Computed values

crystal & space group & theory & unit cell volume (Z = 1) [Å³] \\
\hline
tetragonal TiMoN$_{2}$ & P4/mmm, No. 123 & revTPSS & 39.31 \\